| Compound | Symmetry | Case | Method | Remark | Result |
|---|---|---|---|---|---|
| monoclinic O2Zr | - | Ni_i defect | HSE06 hybrid DFT | further charges may be stable | ZPL for capture of a valence-band hole (initial charge state +1) 2.77 eV; relaxation energy for hole capture in charge state +1 1.31 eV; mean phonon energy ħω for hole capture at q = +1 65 meV; lower limit of the Huang-Rhys parameter for hole capture at q = +1 20.2; classical hole capture barrier (q = +1) 0.41 eV; PL peak position for radiative hole capture by the +1 charge state 1.46 eV |
| Ba2In2O5 | C2/m | at 300 K | r2SCAN meta-GGA | - | a-axis lattice thermal conductivity 2.9 W/mK; b-axis lattice thermal conductivity 3.6 W/mK; c-axis lattice thermal conductivity 2.8 W/mK |
| Ca3Cu2Ni2P4 | P-3m1 | - | r2SCAN meta-GGA | - | V/N 17.3 Å³ per atom |
| Ba2FeO6Zn | Fm-3m | - | r2SCAN+U | - | d_NN(Fe–O) 1.88 Å; d_NN(Zn–O) 2.10 Å; d_NN(Ba–O) 2.82 Å |
| EuO2Rb | R-3m | - | r2SCAN meta-GGA | - | m* of holes parallel to the (001) plane 1.4 m_0; m_h* (∥ c) 27 m_0 |
| ZnTiN2 | Pna21 | at 300 K | r2SCAN meta-GGA | - | κ_lat 25 W/mK; isotope-pure lattice thermal conductivity (LTC) 26 W/mK; lattice thermal conductivity of a polycrystal with 100 nm grains 9.5 W/mK; phonon thermal diffusivity 9.8 mm²/s; C_V/V 2.54 MJ/(m³ K); heat-capacity-weighted anharmonic phonon linewidth as a percentage of frequency 1.2 |
| BaMgSb2 | I4/mmm | - | r2SCAN+rVV10 | - | imaginary part of the interband dielectric function at 3 eV 10; imaginary part of the interband dielectric function at 5 eV 8.8 |
| ordered ZrCuAgIn0.5Al0.5 | P-4m2 | - | r2SCAN meta-GGA | - | resistivity ρ at 300 K 23.3 μΩ-cm |
| B2Ba2CaPt7 | R-3m | (10-14) surface plane, Ba termination above B | r2SCAN meta-GGA | - | Ba surface-atom displacement along the outward normal, referenced to the slab center 0.12 Å |
| ordered Sn0.0625Ge0.75Si0.1875 | P3m1 | - | DFT (PBEsol) | - | min. optical phonon freq. at Γ (imag. as negative) 31.18 cm^-1 |
| Co2PtS3 | P-3m1 | - | r2SCAN+rVV10 | - | total magnetic moment per atom 0.02 Bohr magnetons per atom |
| ordered CdTe0.25Se0.75 | P-43m | - | GW (G0W0@r2SCAN) | - | calculated minimum vertical gap between the valence and conduction bands 1.59 eV; quasiparticle renormalization factor Z at the VBM 0.77; renormalisation factor Z at the conduction-band minimum 0.80; calculated E_g (with SOC) 1.43 eV; calculated direct band gap with SOC 1.43 eV |